At the revTPSS level, As5Ga4In (I-4) shows a volume of the unit cell of 477.5 Å³ and a number of formula units Z of 2.
According to r2SCAN+U, CdMn3O4 (P63mc) has a unit cell volume (16 atoms) of 225.0 Å³.
According to optB86b-vdW, CdGeLi2S4 (Pmn21) has a unit cell volume of 339.4 Å³ and a number of formula units Z of 2.
At the DFT (r2SCAN) level, CoAl3O6 (R32) shows a cell volume V (hexagonal axes) of 510.6 Å³ and a number of atoms in the cell of 60.
At the PET-OMAD-S (machine-learned potential) level, CsCl-type rhodium aluminide shows a cell volume V of 26.19 Å³, a number of atoms in the cell of 2 and a volume per atom of 13.10 Å³.
At the DFT (r2SCAN) level, PuMgNi (Cmcm) shows a conventional cell volume of 252.7 Å³, a number of formula units Z of 4 and a volume per atom of 21.06 Å³.
According to PET-MAD-S 1.6 (machine-learned potential), Mg3BeH4F4 (C2) has a unit cell volume of 408.8 Å³ and a number of atoms in the cell of 24.
At the DFT (PBE) level, CrFeInO4 (R3m) shows a cell volume (hexagonal axes, 21 atoms) of 257.0 Å³ and a volume per atom of 12.24 Å³.